Computed values

compound  space group  case  theory  remark  result
LaZrPd2Sb2  P-3m1  -  rev-vdW-DF2  doubtful: it includes the strain energy of another functional's geometry  formation enthalpy -0.86 eV/atom
fluorite-type PtAl2  Fm-3m  -  r2SCAN  -  temperature coefficient of resistivity at 300 K 0.38 % per K; electrical resistivity at 77 K 1.0 μΩ cm; electrical resistivity ρ at 300 K of a 8 nm wire oriented along the most favourable of the three axes 18 μΩ cm; electronic mean free path λ at T = 300 K weighted by contribution to the current 13 nm; Drude scattering time τ at 300 K 11 fs; electronic thermal conductivity from the Wiedemann–Franz law at 300 K 110 W/m·K
orthorhombic YSc$_{2}$PtGa$_{3}$Ge$_{2}$  #38  -  r2SCAN  -  per-atom electron population of the occupied Ga(4s) states 1.1; band center ε_4s − E$_{F}$ of occupied Ga states -7.43 eV; per-atom electron population of the occupied Ga(4p) states 2.3; band center ε_4p − E$_{F}$ of occupied Ga states -4.20 eV; per-atom electron population of the occupied Ge(4s) states 1.3; band center ε_4s − E$_{F}$ of occupied Ge states -9.35 eV
PbLaO2(NO3)  Cm  -  r2SCAN+rVV10  -  average Pb Bader charge 1.34 e; average La Bader charge 2.17 e; average N Bader charge 0.90 e; average O Bader charge -0.88 e
tetragonal Ni$_{2}$AuZn$_{3}$  #123  -  r2SCAN  -  lowest zone-center optical phonon frequency (negative if imaginary) 50.29 cm^-1
YCu6Ge2  P4/mmm  neutral B interstitial, 36-atom cell  PBEsol  -  density of states within about 0.4 eV of the Fermi energy 0.322 states/eV per atom
tetragonal Mg$_{3}$Pd$_{12}$Te  #123  -  r2SCAN  -  ρλ product along the least favorable axis 18.8 ×10⁻¹⁶ Ω m²
cubic PtIn$_{2}$  #225  -  r2SCAN  -  critical temperature T$_{c}$ (Coulomb pseudopotential μ* = 0.10) 0.14 K; critical temperature T$_{c}$ (Coulomb pseudopotential μ* = 0.16) 0.00 K
MoW2Co  Ama2  -  SevenNet-0 (machine-learned potential)  -  speed of sound (shear waves, polycrystal) 2.351 km s⁻¹; Debye temperature derived from elastic moduli 322.1 K
tetragonal NaZnSb  #129  -  r2SCAN  -  per-atom electron population of the occupied Zn(3d) states 10; band center ε_3d − E$_{F}$ of occupied Zn states -7.64 eV; per-atom electron population of the occupied Sb(5s) states 1.8; band center ε_5s − E$_{F}$ of occupied Sb states -9.33 eV; per-atom electron population of the occupied Sb(5p) states 4.6; band center ε_5p − E$_{F}$ of occupied Sb states -2.51 eV
Sc6Ni2Ru  Immm  -  r2SCAN  -  plasma frequency 1.70 eV; root mean square (RMS) electron velocity on the Fermi surface 1.64 ×10⁵ m/s; figure of merit ρ$_{0λ}$ 30.8 ×10⁻¹⁶ Ω m²; smallest principal plasma frequency 1.40 eV; maximum plasma energy ħω_p 1.87 eV; product of resistivity and electron mean free path along the most favourable axis 27.6 ×10⁻¹⁶ Ω m²
NdHoCl3  C2/m  -  r2SCAN+rVV10 shifted to the HSE06 gap  -  refractive index for 589 nm light polarised parallel to the b-axis 3.04; refractive index at 589 nm in a direction 24° from the a axis 1.79; principal index of refraction at λ = 589 nm with vibration direction 51° from c 2.88
Re2SSeTe2  P-1  sheet, 3 layers  rVV10  -  energy of cleavage 0.46 J/m²
La3Pd3Au2  P-62m  -  r2SCAN  -  partial DOS of La 5d states at E$_{F}$ per eV and La atom 0.50; partial DOS of La 4f states at E$_{F}$ per eV and La atom 0.061; partial DOS of Pd 4d states at E$_{F}$ per eV and Pd atom 0.078; partial DOS of Au 5d states at E$_{F}$ per eV and Au atom 0.027
CdC2H3PO3·H2O  Pmn21  holes  r2SCAN+SOC  -  thermopower S with 1e+18 carriers/cm³ at 600 K 724 μV K⁻¹; thermopower S with 1e+19 carriers/cm³ at 600 K 526 μV K⁻¹; thermopower S with 1e+20 carriers/cm³ at 600 K 330 μV K⁻¹; thermopower S with 1e+21 carriers/cm³ at 600 K 153 μV K⁻¹
monoclinic Na$_{4}$MgTeO$_{6}$  #5  Na on the Mg site, optimal growth conditions for forming the defect  r2SCAN with HSE06 band edges  further charges may be stable  defect formation energy ΔH$_{D}$,q (q = +1, E$_{F}$ = E$_{V}$) 1.47 eV; defect formation energy ΔH$_{D}$,q (q = 0, E$_{F}$ = E$_{V}$) 0.63 eV; defect formation energy ΔH$_{D}$,q (q = -1, E$_{F}$ = E$_{V}$) 2.44 eV
triclinic C$_{8}$H$_{15}$ClFNO$_{4}$  #2  -  r2SCAN+rVV10  -  electric field gradient V$_{zz}$ at N 1.97 ×10²¹ V/m²; asymmetry parameter of the electric field gradient at N 0.06; abs(C$_{Q}$) for N 0.974 MHz; highest N NQR frequency 0.744 MHz; electric field gradient V$_{zz}$ at Cl 2.36 ×10²¹ V/m²; asymmetry parameter of the electric field gradient at Cl 0.76
monoclinic RuGa  #12  -  r2SCAN  -  partial DOS of Ru 4d states at E$_{F}$ per eV and Ru atom 0.57; partial DOS of Ga 4s states at E$_{F}$ per eV and Ga atom 0.027; partial DOS of Ga 4p states at E$_{F}$ per eV and Ga atom 0.11
orthorhombic Al$_{2}$O$_{3}$  #33  -  HSE06  -  highest principal lattice thermal conductivity at 300 K from the Peierls–Boltzmann equation with the HSE06 hybrid functional 10.20 W/m·K
monoclinic Ca$_{2}$PdSnO$_{6}$  #14  -  r2SCAN  -  computed minimum direct band gap with spin-orbit coupling 1.31 eV
YSi3  I4/mmm  at 300 K  r2SCAN  -  frequency at which the normalised accumulated lattice thermal conductivity reaches 50% 68 cm^-1; frequency at which the normalised accumulated lattice thermal conductivity reaches 90% 173 cm^-1
rhombohedral InGa$_{6}$As$_{3}$Sb$_{4}$  #160  fixed InGa$_{6}$P$_{3}$Sb$_{4}$ cell  PBEsol  -  computed electronic band gap 0.00 eV
orthorhombic Ta$_{2}$FeCo  #38  -  r2SCAN+SOC  -  Co orbital moment for magnetization along the a axis 0.038 μB
monoclinic Sc$_{2}$AlN$_{3}$  #12  -  HSE06  -  computed electronic band gap 1.39 eV